Calculated properties

MnPdAs (space group No. 216) was studied in r2SCAN+rVV10, where its cell volume equals 209.8 Å³, its number of atoms in the cell equals 12 and its volume per atom equals 17.48 Å³.
Pb2HfTiO6 (space group No. 107) was studied in r²SCAN, where its cell volume V equals 267.6 Å³, its number of formula units Z equals 2 and its volume per atom equals 13.38 Å³.
Zn5S2Se2Te (space group I-4m2) was studied in PET-OMat-S (machine-learned potential), where its conventional cell volume (20 atoms) equals 466.0 Å³.
Within MACE-MPA-0 (machine-learned potential), BaCaRuO4 (space group No. 107) is found to have a volume of the conventional unit cell of 201.0 Å³, a number of formula units Z of 2 and a volume per atom of 14.36 Å³.
Within r2SCAN+rVV10, InRhPdZn (space group No. 216) is found to have a unit cell volume of 241.7 Å³ and a number of atoms in the cell of 16.
Within LDA, Mg6SSe5 (space group No. 12) is found to have a unit cell volume of 460.5 Å³ and a number of atoms in the cell of 24.
Within PBE+D3(BJ), Li2PbNSb (space group No. 123) is found to have a unit cell volume (Z = 1) of 86.98 Å³.
Y2Pt4Ge3Sb (space group P-4m2) was studied in r²SCAN, where its unit cell volume equals 192.4 Å³ and its number of atoms in the cell equals 10.
Within MACE-MPA-0+D3(BJ) (machine-learned potential), BiAsSe2Te (space group No. 12) is found to have a unit cell volume of 538.0 Å³, a number of formula units Z of 4 and a volume per atom of 26.90 Å³.
RbIr4GaAl2Ge (space group I4mm) was studied in r2SCAN+rVV10, where its unit cell volume (Z = 2) equals 313.4 Å³.
Ag2TaXeF11 (space group C2/c) was studied in r2SCAN+rVV10, where its volume of the conventional unit cell (Z = 4) equals 925.8 Å³ and its volume per atom equals 15.43 Å³.
copper indium oxide (CuInO2) (space group No. 156) was studied in MACE-MPA-0 (machine-learned potential), where its unit-cell volume equals 58.01 Å³, its number of atoms in the cell equals 4 and its volume per atom equals 14.50 Å³.
TaW7 (space group No. 65) was studied in GFN1-xTB (tight binding), where its unit-cell volume equals 265.3 Å³ and its number of atoms in the cell equals 16.
Within r2SCAN+D3(BJ), ZrS2 (space group R-3m) is found to have a unit cell volume (hexagonal axes, Z = 3) of 209.0 Å³.
Within PET-MAD-S 1.6 (machine-learned potential), NbVN2 (space group P3m1) is found to have a unit-cell volume of 47.27 Å³, a number of atoms in the cell of 4 and a volume per atom of 11.82 Å³.
Within r2SCAN+D3, LiCl·6H2O (space group No. 42) is found to have a unit cell volume (Z = 4) of 610.4 Å³ and a volume per atom of 7.630 Å³.
Within PET-OMat-S (machine-learned potential), Ta8Co3Ni (space group No. 89) is found to have a cell volume V (12 atoms) of 186.7 Å³.
Within SevenNet-0 (machine-learned potential), rutile-type palladium(II) fluoride is found to have a conventional cell volume of 85.66 Å³ and a number of formula units Z of 2.
Within PBE, ZnTe (space group P6422) is found to have a unit cell volume (6 atoms) of 159.7 Å³ and a volume per atom of 26.62 Å³.
Within PBEsol, InB4Sb5 (space group No. 160) is found to have a conventional cell volume (hexagonal axes) of 627.8 Å³ and a number of formula units Z of 3.
Within PBEsol, ScNbMnFe (space group No. 131) is found to have a conventional cell volume of 112.8 Å³ and a number of formula units Z of 2.
Ho2ScNi2 (space group No. 12) was studied in r²SCAN, where its unit-cell volume (Z = 4) equals 411.6 Å³.
Within PBEsol, TiWCuNi (space group No. 216) is found to have a unit cell volume (16 atoms) of 213.9 Å³.
Co2InP (space group P21) was studied in PBEsol, where its unit cell volume (Z = 2) equals 108.0 Å³.